Calculated properties

r²SCAN run on TiCrMn2 (space group P4/mmm) (remark: metallic, and in good metals electrons carry most of the heat) finished: bulk-to-shear modulus ratio = 1.17, longitudinal elastic wave velocity (v_l) = 5.22 km/s, v_t = 3.29 km/s, average elastic wave velocity v_m = 3.63 km/s, T_D = 445 K, lower limit of lattice thermal conductivity = 1.1 W/mK
r²SCAN run on TbPtP (space group P6̄m2) (remark: metallic, and in good metals electrons carry most of the heat) finished: bulk-to-shear modulus ratio = 2.60, longitudinal elastic wave velocity (v_l) = 4.34 km/s, v_t = 2.19 km/s, average elastic wave velocity v_m = 2.45 km/s, T_D = 273 K, lower limit of lattice thermal conductivity = 0.68 W/mK
r²SCAN run on Ni21Al2B6 (space group Fm-3m) (remark: metallic, and in good metals electrons carry most of the heat) finished: bulk-to-shear modulus ratio = 2.46, longitudinal elastic wave velocity (v_l) = 6.80 km/s, v_t = 3.49 km/s, average elastic wave velocity v_m = 3.91 km/s, T_D = 548 K, lower limit of lattice thermal conductivity = 1.7 W/mK
r²SCAN run on Ir₃Ga (space group I4/mmm) (remark: metallic, and in good metals electrons carry most of the heat) finished: bulk-to-shear modulus ratio = 2.31, longitudinal elastic wave velocity (v_l) = 5.03 km/s, v_t = 2.63 km/s, average elastic wave velocity v_m = 2.95 km/s, T_D = 363 K, lower limit of lattice thermal conductivity = 0.98 W/mK
r²SCAN run on Ca₂PdH₆ (space group I4/mmm) (remark: metallic, and in good metals electrons carry most of the heat) finished: bulk-to-shear modulus ratio = 1.47, longitudinal elastic wave velocity (v_l) = 5.98 km/s, v_t = 3.57 km/s, average elastic wave velocity v_m = 3.95 km/s, T_D = 547 K, lower limit of lattice thermal conductivity = 1.6 W/mK
r²SCAN run on Sc₂RuPt₃Si₄ (space group P4̄m2) (remark: metallic, and in good metals electrons carry most of the heat) finished: bulk-to-shear modulus ratio = 2.97, longitudinal elastic wave velocity (v_l) = 5.36 km/s, v_t = 2.58 km/s, average elastic wave velocity v_m = 2.90 km/s, T_D = 343 K, lower limit of lattice thermal conductivity = 0.92 W/mK
r²SCAN run on Nb3Be2 (space group P4/mbm) (remark: metallic, and in good metals electrons carry most of the heat) finished: bulk-to-shear modulus ratio = 2.18, longitudinal elastic wave velocity (v_l) = 6.29 km/s, v_t = 3.36 km/s, average elastic wave velocity v_m = 3.75 km/s, T_D = 461 K, lower limit of lattice thermal conductivity = 1.2 W/mK
r²SCAN run on Fe4GaAl3 (space group Pmmm) (remark: metallic, and in good metals electrons carry most of the heat) finished: bulk-to-shear modulus ratio = 1.74, longitudinal elastic wave velocity (v_l) = 6.40 km/s, v_t = 3.65 km/s, average elastic wave velocity v_m = 4.06 km/s, T_D = 517 K, lower limit of lattice thermal conductivity = 1.4 W/mK
r²SCAN+U run on FeIn₂SnO₆ (space group P1) finished: bulk-to-shear modulus ratio = 2.82, longitudinal elastic wave velocity (v_l) = 6.07 km/s, v_t = 2.98 km/s, average elastic wave velocity v_m = 3.34 km/s, T_D = 432 K, lower limit of lattice thermal conductivity = 1.3 W/mK
r²SCAN run on Pd2ZrSb (space group P63/mmc) (remark: metallic, and in good metals electrons carry most of the heat) finished: bulk-to-shear modulus ratio = 3.72, longitudinal elastic wave velocity (v_l) = 4.62 km/s, v_t = 2.06 km/s, average elastic wave velocity v_m = 2.32 km/s, T_D = 260 K, lower limit of lattice thermal conductivity = 0.69 W/mK
r²SCAN run on Ba₃ZnO₄ (space group R3̄c) finished: bulk-to-shear modulus ratio = 2.28, longitudinal elastic wave velocity (v_l) = 4.51 km/s, v_t = 2.37 km/s, average elastic wave velocity v_m = 2.65 km/s, T_D = 298 K, lower limit of lattice thermal conductivity = 0.73 W/mK
r²SCAN+rVV10 run on C₁₃H₇Cl₃O₃ (space group P1̄) finished: bulk-to-shear modulus ratio = 2.01, longitudinal elastic wave velocity (v_l) = 3.54 km/s, v_t = 1.93 km/s, average elastic wave velocity v_m = 2.16 km/s, T_D = 285 K, lower limit of lattice thermal conductivity = 0.81 W/mK